HSE06 hybrid DFT gives GeTaSi2C3Sn in Cm a lowest zone-centre optic mode frequency (negative when imaginary) of 115.4 1/cm.
HSE06+D3 gives CaAgSeCl in R-3m (+3% biaxial strain in the (0001) plane) a lowest zone-centre optic mode frequency (negative when imaginary) of 45.71 1/cm.
PET-OMat-S (machine-learned potential) gives Ga2In2N3As in Cm a lowest zone-centre optic mode frequency (negative when imaginary) of 47.75 1/cm.
r2SCAN meta-GGA gives Ta2Pb2CGe3 in Pmm2 a lowest zone-centre optic mode frequency (negative when imaginary) of -99.17 1/cm.
MACE-MPA-0+D3(BJ) (machine-learned potential) gives GeF4 (germanium tetrafluoride) in I-43m a lowest zone-centre optic mode frequency (negative when imaginary) of 100.0 1/cm.
DFT (PBEsol) gives ZrCdAg2 in I-4m2 a lowest zone-centre optic mode frequency (negative when imaginary) of 118.8 1/cm.
rVV10 predicts that Sn2PtSe6 in P-31m has a lowest zone-centre optic mode frequency (negative when imaginary) of 46.54 1/cm.
DFT (PBEsol) predicts that TiZr2N in Immm has a lowest zone-centre optic mode frequency (negative when imaginary) of 170.0 1/cm.